Computed values

[HSE06+BSE] Hf3TiO8 in C2/m, on the lattice of Hf3ZrO8: binding energy of the lowest direct exciton = 0.701 eV, refractive index at 589 nm with excitons = 2.238
[HSE06+BSE] SrMgS2O8 in R-3, #148, -1.5% biaxial strain in the (0001) plane: binding energy of the lowest direct exciton = 1.117 eV, energy of the lowest bright exciton = 7.142 eV, refractive index at 589 nm with excitons = 1.699
[HSE06+BSE] SiO2 in P6_322, #182: binding energy of the lowest direct exciton = 1.453 eV, refractive index at 589 nm with excitons = 1.481 [observed: SiO2 (quartz): refractive index 1.544 (at 589 nm, uniaxial crystal); SiO2 (α-quartz, P3121): exciton binding energy 0.6 eV (single crystal, approximate, absorption edge minus first exciton peak)]
[HSE06+BSE] Ba2CaC3N6 in C2/m: binding energy of the lowest direct exciton = 0.712 eV, refractive index at 589 nm with excitons = 1.949
[HSE06+BSE] cesium lithium fluoride CsLi2F3 in I4/mmm, #139: binding energy of the lowest direct exciton = 1.441 eV, energy of the lowest bright exciton = 8.112 eV, refractive index at 589 nm with excitons = 1.611
[G0W0+BSE] sodium bismuth silver chloride NaBiAg2Cl6 in R3, #146, at 6 GPa: binding energy of the lowest direct exciton = 0.708 eV, energy of the lowest bright exciton = 4.446 eV, refractive index at 589 nm with excitons = 2.042
[HSE06+BSE] cesium rubidium calcium bromide CsRbCaBr4 in I4mm, #107: binding energy of the lowest direct exciton = 0.850 eV, energy of the lowest bright exciton = 4.679 eV, refractive index at 589 nm with excitons = 1.850
[HSE06+BSE] strontium tantalum oxide SrTa2O6 in P-31m, #162: binding energy of the lowest direct exciton = 1.124 eV, energy of the lowest bright exciton = 4.955 eV, refractive index at 589 nm with excitons = 2.099